Task: estimate the r²SCAN+rVV10 result for SbBrO2F6 (P2/c).
Answer: convex hull distance ΔE<sub>hull</sub> 53 meV per atom, cohesive energy of the solid 3.11 eV atom⁻¹, density 3.97 g/cm3 and formation enthalpy with spin-orbit coupling -1.576 eV atom⁻¹

Task: estimate the r²SCAN+U result for Ba<sub>2</sub>MgFe<sub>2</sub>B<sub>2</sub>P<sub>4</sub>O<sub>18</sub> (P-1).
Answer: convex hull distance ΔE<sub>hull</sub> 22 meV per atom and density 3.97 g/cm3

Q: What does r²SCAN+rVV10 give for Cs<sub>2</sub>ReBrCl<sub>5</sub> (I4mm)?
A: The convex hull distance ΔE<sub>hull</sub> is 2 meV per atom, the cohesive energy of the solid is 3.60 eV atom⁻¹, the density is 4.36 g/cm3 and the formation enthalpy with spin-orbit coupling is -1.634 eV atom⁻¹.

Task: estimate the r²SCAN+rVV10 result for orthorhombic RbLi2Br2Cl (Cmcm).
Answer: convex hull distance ΔE<sub>hull</sub> 40 meV per atom, cohesive energy of the solid 3.30 eV atom⁻¹ and density 3.03 g/cm3